Computed values

According to DFT-r2SCAN, tetragonal Na3SbS4 (P-421c) has an energy above the convex hull of 0.0 meV/atom, a crystal binding energy relative to isolated atoms of 3.14 eV/atom, a calculated density of 2.84 g/cm^3 and a DFT+SOC formation energy of -0.938 eV/atom.
At the r2SCAN+rVV10 level, KLiSr2Cl6 (R3) shows an energy above the convex hull of 89 meV/atom, a crystal binding energy relative to isolated atoms of 3.99 eV/atom and a calculated density of 2.50 g/cm^3.
According to r2SCAN+rVV10, C12H14Cr2N2O7 (P21) has an energy above the convex hull of 304 meV/atom, a crystal binding energy relative to isolated atoms of 4.85 eV/atom and a calculated density of 1.84 g/cm^3.
According to r2SCAN+rVV10, Rb2Y2UTe6 (C2/m) has an energy above the convex hull of 34 meV/atom, a crystal binding energy relative to isolated atoms of 4.31 eV/atom, a calculated density of 5.15 g/cm^3 and a DFT+SOC formation energy of -1.456 eV/atom.
At the DFT-r2SCAN level, Ba2CuAmO6 (I4/mmm) shows an energy above the convex hull of 9 meV/atom, a crystal binding energy relative to isolated atoms of 5.09 eV/atom, a calculated density of 7.79 g/cm^3 and a DFT+SOC formation energy of -2.439 eV/atom.
At the r2SCAN+rVV10 level, NaCa2ScTe4 (P2/m) shows an energy above the convex hull of 63 meV/atom, a crystal binding energy relative to isolated atoms of 4.08 eV/atom, a calculated density of 4.59 g/cm^3 and a DFT+SOC formation energy of -1.597 eV/atom.
According to DFT-r2SCAN, CaZrO3 (R3c) has an energy above the convex hull of 12 meV/atom, a crystal binding energy relative to isolated atoms of 6.84 eV/atom and a calculated density of 4.49 g/cm^3. Experimentally, CaZrO3 (perovskite type, Pnma) has a density of 4.621 g/cm³ (X-ray cell volume).
According to DFT-r2SCAN, Na2Cd2PoO6 (C2/m) has an energy above the convex hull of 12 meV/atom, a crystal binding energy relative to isolated atoms of 3.42 eV/atom, a calculated density of 6.11 g/cm^3 and a DFT+SOC formation energy of -1.222 eV/atom.
According to r2SCAN+rVV10, CsGeSb (P3m1) has an energy above the convex hull of 75 meV/atom, a crystal binding energy relative to isolated atoms of 2.89 eV/atom, a calculated density of 5.13 g/cm^3 and a DFT+SOC formation energy of -0.341 eV/atom.
At the r2SCAN+rVV10 level, C3H14Cl5N (Cc) shows an energy above the convex hull of 50 meV/atom, a crystal binding energy relative to isolated atoms of 3.36 eV/atom and a calculated density of 1.45 g/cm^3.
According to r2SCAN+rVV10, AuSbO4 (Cmmm) has an energy above the convex hull of 65 meV/atom, a crystal binding energy relative to isolated atoms of 3.88 eV/atom, a calculated density of 7.70 g/cm^3 and a DFT+SOC formation energy of -0.888 eV/atom.
At the r2SCAN+rVV10 level, C8H6N2O3 (P21/c) shows an energy above the convex hull of 302 meV/atom, a crystal binding energy relative to isolated atoms of 5.18 eV/atom and a calculated density of 1.72 g/cm^3.